First-principles data

* CsSr(N₃)₃ [C2/c, #15]: r2SCAN electron Fröhlich coupling constant 6.59, dimensionless Fröhlich hole–phonon coupling constant 10.2, mean energy of the longitudinal polar phonons 27 meV
* Zr₂Cu₂GeSiAs₂ [P4̄m2, #115]: HSE06 calculated E_gap 0.00 eV
* NaTbO₂ [I4₁/amd, #141], free holes: r2SCAN + SOC thermopower at room temperature for a doping level of 1e+18 cm⁻³ 721 uV/K, thermopower at room temperature for a doping level of 1e+19 cm⁻³ 523 uV/K, thermopower at room temperature for a doping level of 1e+20 cm⁻³ 331 uV/K, thermopower at room temperature for a doping level of 1e+21 cm⁻³ 158 uV/K
* Au6Zn8Sn [R-3], neutral Zn vacancy (11-fold site), 30-atom cell: HSE06 mean density of states in a window of roughly ±0.4 eV centred on EF 0.262 states/eV per atom
* Na2Sc2USe6 [C2/m]: r2SCAN+rVV10 ⟨q_Bader⟩(Na) 0.86 e, ⟨q_Bader⟩(Sc) 1.81 e, ⟨q_Bader⟩(U) 1.99 e, ⟨q_Bader⟩(Se) -1.22 e
* Na2GeN2 [I4/mmm], +0.75% biaxial strain in the (100) plane: HSEsol (remark: without LO-TO splitting) highest optical phonon frequency at Γ 1003 cm⁻¹
* Fe₆CoAl [P4/mmm, #123]: r2SCAN+DMFT at 600 K with a fixed double counting share of the density of states projected onto magnetic ions at the poorer gap edge in dynamical mean-field theory (0 if there is no gap or a wide band sets it) 0.00 %, site-averaged persistent magnetic moment μ_Fe in DMFT 1.63 μB
* Pd₂GeSb [Pmc2₁, #26]: r2SCAN ⟨q_Bader⟩(Pd) -0.37 e, ⟨q_Bader⟩(Ge) 0.30 e, ⟨q_Bader⟩(Sb) 0.44 e